Simulation summary

HfCoAs₂ (P4/nmm) by r²SCAN with spin–orbit coupling -> μ₀M_spin 0.18 T
Hf₂TiS₆ (C2/m) by r²SCAN+rVV10 -> u_rms(S) along a at 298 K 0.093 Å, √⟨u_b²⟩ of S at 298 K 0.082 Å, root-mean-square displacement of sulfur along the c axis at 298 K 0.090 Å
Na₂Ca₃PuS₆ (C2/m) by r²SCAN -> abs(m_spin) on Pu (SOC) 3.80 Bohr magnetons, net spin moment with SOC 3.85 μB per formula unit
RbAgGeF₆ (P312) by r²SCAN -> Ge–F nearest-neighbor distance 1.81 Å, Ag–F nearest-neighbor distance 2.45 Å, Rb–F nearest-neighbor distance 2.82 Å
YRh3C (Pm-3m), holes by r²SCAN with spin–orbit coupling (remark: The undoped crystal's own electrons and holes change the coefficient by 10 μV/K or more up to 10²⁰ per cm³ at 300 K, up to 10²¹ at 600 K and up to 10²¹ at 900 K, and the second set's often at heavier doping and lower temperature too. Those values, of which some even have their sign reversed, hang on the overlap, and on giving electrons and holes the same relaxation time. r2SCAN can close a real gap. HSE06 gives these bands no gap) -> S at carrier concentration 1e+18 cm⁻³ and T = 600 K -12 μV K⁻¹, S at carrier concentration 1e+19 cm⁻³ and T = 600 K -11 μV K⁻¹, S at carrier concentration 1e+20 cm⁻³ and T = 600 K -9 μV K⁻¹, S at carrier concentration 1e+21 cm⁻³ and T = 600 K 31 μV K⁻¹
TaMoB3 (Cmcm) by r²SCAN -> modulus of the molybdenum nuclear quadrupole coupling e²Qq/h 2.08 MHz, Mo NQR frequency ν_NQR (highest line) 0.580 MHz
Mg5TiPt6 (Immm) by r²SCAN -> real part of the relative permittivity at 633 nm -7.6, imaginary part of the dielectric function at 633 nm 22
Li₂C₂N₈·2H₂O (P1̄) by r²SCAN and r²SCAN+rVV10 -> clamped-ion dielectric permittivity ε(∞) 2.52, ionic contribution to the dielectric constant 1.27, refractive index n 1.59, birefringence 0.286, reflectance in the transparent region below the gap 0.051, electronic polarizability volume 14.1 Å³ per formula unit
Pt₃Ag₂ (R3̄m) by r²SCAN -> product of resistivity and electron mean free path along the least favourable axis 14.9 ×10⁻¹⁶ Ω m²
Mg₄Ag₅ (Immm) by r²SCAN -> density of states at the Fermi energy 0.28 per eV per atom
Sb₃O₃S (R3̄) by r²SCAN, intrinsic part, bands filled at 300 K -> σ_SH (r2SCAN, spin ∥ spin current) 105 ħ/e S/cm, r2SCAN SHC 21 ħ/e S/cm
Al6Si5 (R-3c), at 15 GPa by GGA-PBEsol -> atomic volume 16 Å3/atom
Ba3SiO (Pnma) by r²SCAN+rVV10 and r²SCAN -> α_e 0.637, electron-polaron binding energy E_b 18 meV, electron polaron effective mass 0.44 m₀
rhombohedral LaCuO₃ by r²SCAN -> axial thermal expansivity (1/a)(da/dT) at room temperature 4.9 ×10⁻⁶ K⁻¹, b-axis CTE at room temperature 4.9 ×10⁻⁶ K⁻¹, lattice thermal expansion coefficient (1/c)(dc/dT) at room temperature 19.9 ×10⁻⁶ K⁻¹
CrH16C8O2Br2 (P-1) by r²SCAN+rVV10 -> bulk/shear modulus ratio 1.79, longitudinal speed of sound 3.61 km s⁻¹, shear-wave speed c_s 2.05 km s⁻¹, Debye velocity 2.28 km s⁻¹, Debye temperature (Θ_D) 324 K, minimum lattice thermal conductivity κ_min 0.98 W/mK
Nb₂FeRuAs₂ (Pm), 57Fe Mössbauer spectrum by r²SCAN -> site-averaged ⁵⁷Fe isomer shift δ_IS referenced to bcc iron 0.04 mm/s